First-principles data

orthorhombic Fe$_3$O$_2$F$_4$ (Cmmm); r²SCAN+U; energy above the hull (EAH): 58 meV per atom; mass density: 4.52 g/cc
tetragonal ordered CdTe$_{0.25}$Se$_{0.25}$S$_{0.5}$ (I$\bar{4}$2m); r²SCAN+rVV10; energy above the hull (EAH): 24 meV per atom; cohesive energy: 2.76 eV atom⁻¹; mass density: 5.33 g/cc; SOC-corrected formation energy: -0.676 eV atom⁻¹
Ca3Mn3N5 (P-1); r2SCAN; energy above the hull (EAH): 47 meV per atom; cohesive energy: 4.49 eV atom⁻¹; mass density: 4.01 g/cc
Ca2PbNpO6 (R3); r²SCAN+U; energy above the hull (EAH): 65 meV per atom; mass density: 6.61 g/cc
monoclinic EuGe(PO$_4$)$_2$ (C2/m); r2SCAN; energy above the hull (EAH): 17 meV per atom; cohesive energy: 5.48 eV atom⁻¹; mass density: 4.70 g/cc
triclinic C$_{14}$H$_{17}$N$_3$O$_4$ (P$\bar{1}$); r²SCAN+rVV10; energy above the hull (EAH): 173 meV per atom; cohesive energy: 4.85 eV atom⁻¹; mass density: 1.44 g/cc
monoclinic ordered K$_{1.5}$Na$_{0.5}$AmO$_3$ (C2/c); r2SCAN; energy above the hull (EAH): 0.0 meV per atom; cohesive energy: 4.47 eV atom⁻¹; mass density: 6.17 g/cc; SOC-corrected formation energy: -2.430 eV atom⁻¹
tetragonal Cs$_2$NbIBr$_5$ (I4mm); r²SCAN+rVV10; energy above the hull (EAH): 5 meV per atom; cohesive energy: 3.43 eV atom⁻¹; mass density: 4.58 g/cc; SOC-corrected formation energy: -1.513 eV atom⁻¹